Calculated properties

VRu2Si (space group Fm-3m) / LDA (remark: not the ground state) / net moment: 0.65 μB per formula unit
tetragonal AgI (space group P4/nmm) / optB86b-vdW / magnetic moment per formula unit: 0.00 μB
hexagonal BiSe6Ta3 (space group No. 193) / HSE / magnetic moment: 0.00 μB/formula unit
rhombohedral Au3KNa2Te3 (space group No. 167) / r²SCAN / net magnetic moment: 0.00 μB/formula unit
Fe2CoGe (space group F-43m) / r²SCAN / magnetic moment: 5.92 μB/formula unit
Eu3IF5 (space group P-6m2) / r2SCAN+rVV10 / magnetic moment per formula unit: 21.00 μB
hexagonal InMnO7Zn4 (space group No. 194) / r²SCAN (remark: another spin order may be lower) / net moment per formula unit: 3.98 μB
trigonal CsIMnO6 (space group No. 149) / r2SCAN+rVV10 / total magnetic moment: 0.00 μB per formula unit